PET-OMat-S (machine-learned potential) gives YIr [#194] a cell volume of 92.39 Å³ and a number of atoms in the cell of 4.
r2SCAN meta-GGA predicts that UNpWB6 [#183] has a cell volume of 93.24 Å³ and a number of formula units Z of 1.
GGA-PBEsol predicts that AuAg9InSb [#6] has a cell volume of 211.6 Å³, a number of atoms in the cell of 12 and a volume per atom of 17.64 Å³.
r2SCAN+rVV10 gives Ag3Ga2P3 [#12] a cell volume of 1231 Å³ and a number of formula units Z of 8.
GGA-PBE gives Cu (copper) [#225] a cell volume of 47.98 Å³ and a number of atoms in the cell of 4.
optB86b-vdW predicts that GaCl2F [P63/m] has a cell volume of 643.7 Å³ and a number of atoms in the cell of 24.
SevenNet-l3i5 (machine-learned potential) predicts that Ni2AuZn [#119] has a cell volume of 107.6 Å³ and a number of atoms in the cell of 8.
r2SCAN meta-GGA gives Ag2H2F5 [#71] a cell volume (18 atoms) of 239.7 Å³.